At the r2SCAN+rVV10 level, C8H17BrN2 (No. 4) shows a ΔHf of -0.15 eV atom⁻¹.